Simulation summary

## Sb16Se21S3 (P-1)
r2SCAN with spin–orbit coupling results
remark: The undoped crystal's own electrons and holes change the coefficient by 10 μV/K or more up to 10¹⁸ per cm³ at 900 K, and the second set's often at heavier doping and lower temperature too. Those values hang on the gap, and on giving electrons and holes the same relaxation time. r2SCAN usually makes a gap too narrow
S (undoped, τ ∝ 1/DOS, 600 K): -775 μV K⁻¹
S (undoped, τ ∝ 1/DOS, 900 K): -539 μV K⁻¹

## K4PdP2S8 (P-1, triclinic)
r2SCAN with spin–orbit coupling results
S (undoped, τ ∝ 1/DOS, 900 K): -574 μV K⁻¹

## AgV3O8 (P21/m, monoclinic)
r2SCAN with spin–orbit coupling results
remark: The undoped crystal's own electrons and holes change the coefficient by 10 μV/K or more up to 10¹⁸ per cm³ at 600 K and up to 10²⁰ at 900 K, and the second set's often at heavier doping and lower temperature too. Those values, of which some even have their sign reversed, hang on the gap, and on giving electrons and holes the same relaxation time. r2SCAN usually makes a gap too narrow. HSE06 gives these bands a gap of 2.04 eV; The holes are so heavy that they may hop rather than move in bands, which the calculation assumes
S (undoped, τ ∝ 1/DOS, 600 K): -794 μV K⁻¹
S (undoped, τ ∝ 1/DOS, 900 K): -583 μV K⁻¹

## alpha-gallium(II) telluride
HSE06 with spin–orbit coupling results
S (undoped, τ ∝ 1/DOS, 900 K): -42 μV K⁻¹

## BaPtSi (P213, cubic)
r2SCAN with spin–orbit coupling results
remark: The undoped crystal's own electrons and holes change the coefficient by 10 μV/K or more up to 10²¹ per cm³ at 300 K, up to 10²¹ at 600 K and up to 10²¹ at 900 K, and the second set's often at heavier doping and lower temperature too. Those values hang on the overlap, and on giving electrons and holes the same relaxation time. HSE06 gives these bands no gap
S (undoped, τ ∝ 1/DOS, 300 K): -10 μV K⁻¹
S (undoped, τ ∝ 1/DOS, 600 K): -19 μV K⁻¹
S (undoped, τ ∝ 1/DOS, 900 K): -27 μV K⁻¹

## Ca2GeS3 (Immm, orthorhombic)
r2SCAN with spin–orbit coupling results
S (undoped, τ ∝ 1/DOS, 900 K): -771 μV K⁻¹

## VRuAs (F-43m, cubic)
r2SCAN with spin–orbit coupling results
remark: The undoped crystal's own electrons and holes change the coefficient by 10 μV/K or more up to 10¹⁹ per cm³ at 600 K and up to 10²⁰ at 900 K, and the second set's often at heavier doping and lower temperature too. Those values, of which some even have their sign reversed, hang on the gap, and on giving electrons and holes the same relaxation time. r2SCAN usually makes a gap too narrow. HSE06 gives these bands a gap of 1.08 eV
S (undoped, τ ∝ 1/DOS, 300 K): -558 μV K⁻¹
S (undoped, τ ∝ 1/DOS, 600 K): -291 μV K⁻¹
S (undoped, τ ∝ 1/DOS, 900 K): -177 μV K⁻¹

## SnP2S6 (R3, rhombohedral)
r2SCAN with spin–orbit coupling results
S (undoped, τ ∝ 1/DOS, 900 K): -737 μV K⁻¹

## Sn3S4 (R-3m, rhombohedral)
r2SCAN with spin–orbit coupling results
remark: The undoped crystal's own electrons and holes change the coefficient by 10 μV/K or more up to 10²¹ per cm³ at 300 K, up to 10²¹ at 600 K and up to 10²¹ at 900 K, and the second set's often at heavier doping and lower temperature too. Those values hang on the overlap, and on giving electrons and holes the same relaxation time. r2SCAN can close a real gap. HSE06 gives these bands no gap
S (undoped, τ ∝ 1/DOS, 300 K): -4 μV K⁻¹
S (undoped, τ ∝ 1/DOS, 600 K): 8 μV K⁻¹
S (undoped, τ ∝ 1/DOS, 900 K): 17 μV K⁻¹

## BaAg2GeSe3S (P1, triclinic)
HSE06 with spin–orbit coupling results
S (undoped, τ ∝ 1/DOS, 600 K): 210 μV K⁻¹
S (undoped, τ ∝ 1/DOS, 900 K): 161 μV K⁻¹

## ordered Mg0.25Cd0.75O (Cmmm, orthorhombic)
HSE06 with spin–orbit coupling results
S (undoped, τ ∝ 1/DOS, 900 K): -714 μV K⁻¹

## CaP7 (P21/c, monoclinic)
r2SCAN with spin–orbit coupling results
remark: The undoped crystal's own electrons and holes change the coefficient by 10 μV/K or more up to 10¹⁸ per cm³ at 900 K, and the second set's often at heavier doping and lower temperature too. Those values hang on the gap, and on giving electrons and holes the same relaxation time. r2SCAN usually makes a gap too narrow. HSE06 gives these bands a gap of 1.62 eV
S (undoped, τ ∝ 1/DOS, 600 K): -567 μV K⁻¹
S (undoped, τ ∝ 1/DOS, 900 K): -323 μV K⁻¹

## luzonite-type In0.75Ga0.25As (P-43m, cubic)
HSE06 with spin–orbit coupling results
S (undoped, τ ∝ 1/DOS, 300 K): -749 μV K⁻¹
S (undoped, τ ∝ 1/DOS, 600 K): -349 μV K⁻¹
S (undoped, τ ∝ 1/DOS, 900 K): -220 μV K⁻¹

## IrSbSe4 (C2/m, monoclinic)
r2SCAN with spin–orbit coupling results
remark: The undoped crystal's own electrons and holes change the coefficient by 10 μV/K or more up to 10¹⁸ per cm³ at 600 K and up to 10¹⁹ at 900 K, and the second set's often at heavier doping and lower temperature too. Those values hang on the gap, and on giving electrons and holes the same relaxation time. r2SCAN usually makes a gap too narrow. HSE06 gives these bands a gap of 0.95 eV
S (undoped, τ ∝ 1/DOS, 600 K): 268 μV K⁻¹
S (undoped, τ ∝ 1/DOS, 900 K): 197 μV K⁻¹

## orthorhombic CZGS
r2SCAN with spin–orbit coupling results
remark: The undoped crystal's own electrons and holes change the coefficient by 10 μV/K or more up to 10¹⁸ per cm³ at 900 K, and the second set's often at heavier doping and lower temperature too. Those values hang on the gap, and on giving electrons and holes the same relaxation time. r2SCAN usually makes a gap too narrow. HSE06 gives these bands a gap of 1.77 eV
S (undoped, τ ∝ 1/DOS, 600 K): -754 μV K⁻¹
S (undoped, τ ∝ 1/DOS, 900 K): -501 μV K⁻¹

## BaSrAuSb (F-43m)
HSE06 with spin–orbit coupling results
S (undoped, τ ∝ 1/DOS, 600 K): -271 μV K⁻¹
S (undoped, τ ∝ 1/DOS, 900 K): -142 μV K⁻¹

## Bi2Sn2Te5 (P-3m1)
HSE06 with spin–orbit coupling results
S (undoped, τ ∝ 1/DOS, 600 K): -52 μV K⁻¹
S (undoped, τ ∝ 1/DOS, 900 K): -56 μV K⁻¹

## MgPt3O6 (Cmmm)
HSE06 with spin–orbit coupling results
S (undoped, τ ∝ 1/DOS, 600 K): 836 μV K⁻¹
S (undoped, τ ∝ 1/DOS, 900 K): 680 μV K⁻¹

## TaNiP (Pnma, orthorhombic)
r2SCAN with spin–orbit coupling results
remark: The undoped crystal's own electrons and holes change the coefficient by 10 μV/K or more up to 10²¹ per cm³ at 300 K, up to 10²¹ at 600 K and up to 10²¹ at 900 K, and the second set's often at heavier doping and lower temperature too. Those values hang on the overlap, and on giving electrons and holes the same relaxation time. r2SCAN can close a real gap. HSE06 gives these bands no gap
S (undoped, τ ∝ 1/DOS, 300 K): -14 μV K⁻¹
S (undoped, τ ∝ 1/DOS, 600 K): -15 μV K⁻¹
S (undoped, τ ∝ 1/DOS, 900 K): -11 μV K⁻¹

## AgGa5Te8 (C2, monoclinic)
r2SCAN with spin–orbit coupling results
remark: The undoped crystal's own electrons and holes change the coefficient by 10 μV/K or more up to 10¹⁸ per cm³ at 300 K, up to 10¹⁹ at 600 K and up to 10²⁰ at 900 K, and the second set's often at heavier doping and lower temperature too. Those values, of which some even have their sign reversed, hang on the gap, and on giving electrons and holes the same relaxation time. r2SCAN usually makes a gap too narrow. HSE06 gives these bands a gap of 0.56 eV
S (undoped, τ ∝ 1/DOS, 300 K): -330 μV K⁻¹
S (undoped, τ ∝ 1/DOS, 600 K): -199 μV K⁻¹
S (undoped, τ ∝ 1/DOS, 900 K): -152 μV K⁻¹

## KP (P212121)
r2SCAN with spin–orbit coupling results
S (undoped, τ ∝ 1/DOS, 900 K): -677 μV K⁻¹

## AgBi2S3Cl (P21/m, monoclinic)
HSE06 with spin–orbit coupling results
S (undoped, τ ∝ 1/DOS, 600 K): -838 μV K⁻¹
S (undoped, τ ∝ 1/DOS, 900 K): -502 μV K⁻¹

## SrTa2N4 (Cmcm, orthorhombic)
r2SCAN with spin–orbit coupling results
remark: The undoped crystal's own electrons and holes change the coefficient by 10 μV/K or more up to 10¹⁸ per cm³ at 600 K and up to 10¹⁹ at 900 K, and the second set's often at heavier doping and lower temperature too. Those values, of which some even have their sign reversed, hang on the gap, and on giving electrons and holes the same relaxation time. r2SCAN usually makes a gap too narrow. HSE06 gives these bands a gap of 1.15 eV
S (undoped, τ ∝ 1/DOS, 300 K): -846 μV K⁻¹
S (undoped, τ ∝ 1/DOS, 600 K): -533 μV K⁻¹
S (undoped, τ ∝ 1/DOS, 900 K): -372 μV K⁻¹

## rhombohedral AgBiSe2 (R-3m)
HSE06 with spin–orbit coupling results
S (undoped, τ ∝ 1/DOS, 300 K): -536 μV K⁻¹
S (undoped, τ ∝ 1/DOS, 600 K): -272 μV K⁻¹
S (undoped, τ ∝ 1/DOS, 900 K): -168 μV K⁻¹